Calculations on the strontium gadolinium osmium oxide Sr2GdOsO6 [P2_1/c] with DFT (r2SCAN) yield a Curie–Weiss temperature of -107 K.

With r2SCAN+U, we obtain for brannerite-type MnV2O6 [C2/m] a Curie–Weiss temperature of 67 K.